Calculated properties

At the hybrid DFT (HSE06) level, hexagonal MoAu7 [P-6m2] shows a formation energy of 0.30 eV per atom.
According to PET-MAD-S 1.6 (machine-learned potential), rhombohedral LiNa2BiBr6 [R3] has a formation energy of -1.51 eV per atom.
At the r2SCAN+rVV10 level, trigonal sulfur [P3_221] shows a formation energy of 0.02 eV per atom. In the lab, S (monoclinic, P21/c) shows a formation enthalpy of 0.3 kJ/mol (298 K, relative to rhombic S).
According to DFT (PBEsol), orthorhombic Hf2PbGeO8 [Cmmm] has a formation energy of -2.45 eV per atom.
At the DFT (r2SCAN) level, a chemically disordered alloy of CaAl3.6Ga0.4O7 [C2/c] shows a formation energy of -3.21 eV per atom.
At the DFT (r2SCAN) level, monoclinic Ti3TaN [C2/m] shows a formation energy of -0.80 eV per atom.
At the DFT (r2SCAN) level, monoclinic Y2Sc2C2N [C2/m] shows a formation energy of -0.89 eV per atom.
At the DFT (r2SCAN) level, Y2In [Cmcm] shows a formation energy of -0.43 eV per atom.
At the r2SCAN+rVV10 level, orthorhombic K2PdTe [Cmcm] shows a formation energy of -0.80 eV per atom.
At the DFT (r2SCAN) level, monoclinic Cs4Be3O5 [C2/c] shows a formation energy of -2.13 eV per atom.
According to r2SCAN+U, tetragonal CrGeO4 [I4_1md] has a formation energy of -1.98 eV per atom.
At the r2SCAN+rVV10 level, Tl6IBr3F2 [C2/m] shows a formation energy of -1.16 eV per atom.